[DFT-PBE] TaNb2Si6 [C222]: volume of the unit cell = 265.1 Å³, number of formula units Z = 2